Calculated properties

## Mg4WTe3O16 (C2), -3% biaxial strain in the (001) plane, other dimensions held
GGA-PBEsol results
mean in-plane stress (negative in compression): -11.03 GPa

## In4N2PSb (P3m1), -2% biaxial strain in the (0001) plane
GAM results
mean in-plane stress (negative in compression): -1.903 GPa